Calculated properties

formula  case  functional  heat of solution of In [eV]  heat of solution of In at saturation [eV]  change of volume by one atom of In [Å³]
ε-CoSi  dilute In impurity  r2SCAN  1.86  1.87  9.9